Computed values

| Compound | Space group | Functional | Result |
|---|---|---|---|
| rubidium niobium fluoride Rb2NbF7 | #15 | r²SCAN | rubidium electric field gradient (V_zz) 4.69 ×10²¹ V/m²; asymmetry parameter of the electric field gradient at Rb 0.71; absolute value of eQV_zz/h at the rubidium nucleus 15.2 MHz; highest-frequency Rb NQR line 8.19 MHz; niobium electric field gradient (V_zz) -7.37 ×10²¹ V/m²; asymmetry parameter of the electric field gradient at Nb 0.99 |
| tetragonal tungsten bronze K2CeNb5O15 | - | r2SCAN+U | potassium electric field gradient (V_zz) 1.63 ×10²¹ V/m²; asymmetry parameter of the electric field gradient at K 0.48; absolute value of eQV_zz/h at the potassium nucleus 2.37 MHz; highest-frequency K NQR line 1.23 MHz |
| RbAuSe2S | C2/c | r2SCAN+rVV10 | rubidium electric field gradient (V_zz) 2.74 ×10²¹ V/m²; asymmetry parameter of the electric field gradient at Rb 0.58; absolute value of eQV_zz/h at the rubidium nucleus 8.83 MHz; highest-frequency Rb NQR line 4.66 MHz; selenium electric field gradient (V_zz) 52.5 ×10²¹ V/m²; asymmetry parameter of the electric field gradient at Se 0.68 |
| ordered CrMnFeGe0.5Si0.5 | #115 | r²SCAN | germanium electric field gradient (V_zz) 5.43 ×10²¹ V/m²; asymmetry parameter of the electric field gradient at Ge 0.00; absolute value of eQV_zz/h at the germanium nucleus 25.7 MHz; highest-frequency Ge NQR line 4.29 MHz; silicon electric field gradient (V_zz) 0.96 ×10²¹ V/m²; asymmetry parameter of the electric field gradient at Si 0.00 |
| Pd-Ag-Ga compound PdAgGa4 | #70 | r²SCAN | palladium electric field gradient (V_zz) 4.13 ×10²¹ V/m²; asymmetry parameter of the electric field gradient at Pd 0.00; absolute value of eQV_zz/h at the palladium nucleus 65.9 MHz; highest-frequency Pd NQR line 19.8 MHz; silver electric field gradient (V_zz) 6.94 ×10²¹ V/m²; asymmetry parameter of the electric field gradient at Ag 0.13 |
| V(OH)Cl | #160 | r2SCAN+U+rVV10 | vanadium electric field gradient (V_zz) 0.63 ×10²¹ V/m²; asymmetry parameter of the electric field gradient at V 0.44; absolute value of eQV_zz/h at the vanadium nucleus 0.791 MHz; highest-frequency V NQR line 0.166 MHz; oxygen electric field gradient (V_zz) 10.7 ×10²¹ V/m²; asymmetry parameter of the electric field gradient at O 0.02 |
| Ti2NH | #156 | r²SCAN | nitrogen electric field gradient (V_zz) 0.08 ×10²¹ V/m²; asymmetry parameter of the electric field gradient at N 0.00; absolute value of eQV_zz/h at the nitrogen nucleus 0.038 MHz; highest-frequency N NQR line 0.029 MHz; hydrogen electric field gradient (V_zz) 0.34 ×10²¹ V/m²; asymmetry parameter of the electric field gradient at H 0.00 |
| La-Cu-Sn compound LaCu9Sn4 | #140 | r²SCAN | lanthanum electric field gradient (V_zz) -1.75 ×10²¹ V/m²; asymmetry parameter of the electric field gradient at La 0.00; absolute value of eQV_zz/h at the lanthanum nucleus 8.74 MHz; highest-frequency La NQR line 1.87 MHz; tin electric field gradient (V_zz) 11.5 ×10²¹ V/m²; asymmetry parameter of the electric field gradient at Sn 0.30 |
| Mg-Pd-Ga compound Mg5Pd4Ga | #123 | r²SCAN | gallium electric field gradient (V_zz) -0.72 ×10²¹ V/m²; asymmetry parameter of the electric field gradient at Ga 0.00; absolute value of eQV_zz/h at the gallium nucleus 2.96 MHz; highest-frequency Ga NQR line 1.48 MHz |
| calcium magnesium palladium germanide CaMgPdGe2 | #119 | r²SCAN | calcium electric field gradient (V_zz) 0.66 ×10²¹ V/m²; asymmetry parameter of the electric field gradient at Ca 0.00; absolute value of eQV_zz/h at the calcium nucleus 0.651 MHz; highest-frequency Ca NQR line 0.140 MHz; magnesium electric field gradient (V_zz) -0.20 ×10²¹ V/m²; asymmetry parameter of the electric field gradient at Mg 0.00 |
| Rb3Tl3ZnF8 | R-3m | r²SCAN | zinc electric field gradient (V_zz) -0.26 ×10²¹ V/m²; asymmetry parameter of the electric field gradient at Zn 0.00; absolute value of eQV_zz/h at the zinc nucleus 0.765 MHz; highest-frequency Zn NQR line 0.229 MHz |
| Ba2Cu3 | R-3m | r²SCAN | barium electric field gradient (V_zz) -4.39 ×10²¹ V/m²; asymmetry parameter of the electric field gradient at Ba 0.00; absolute value of eQV_zz/h at the barium nucleus 25.0 MHz; highest-frequency Ba NQR line 12.5 MHz |
| Ba-Cu-Ag compound Ba4CuAg3 | #25 | r²SCAN | copper electric field gradient (V_zz) -2.89 ×10²¹ V/m²; asymmetry parameter of the electric field gradient at Cu 0.96; absolute value of eQV_zz/h at the copper nucleus 15.4 MHz; highest-frequency Cu NQR line 8.79 MHz |
| Mg-Ni compound Mg5Ni | #51 | r²SCAN | nickel electric field gradient (V_zz) 0.28 ×10²¹ V/m²; asymmetry parameter of the electric field gradient at Ni 0.06; absolute value of eQV_zz/h at the nickel nucleus 1.08 MHz; highest-frequency Ni NQR line 0.542 MHz |